Calculated properties

Formula & Space group & Theory & Formation energy per atom [eV per atom] & lab value \\
\hline
Fe3O4 & No. 141 & r²SCAN+U & -1.6 & Fe3O4 (cubic, Fd-3m): formation enthalpy = -1118 kJ/mol \\